r2SCAN+rVV10 gives Bi5Ba8Br (I-4, tetragonal) a field gradient Vzz (Br) of 0.63 ×10²¹ V/m², a field gradient's asymmetry (Br) of 0.00, a quadrupole coupling size (Br) of 4.69 MHz and a highest NQR line (Br) of 2.34 MHz.
r²SCAN predicts that Ga4Pt2Sr3 (C2/m, monoclinic) has a wavelength (dip in reflectance) of 720 nm and a reflectance (dip in reflectance) of 58 %.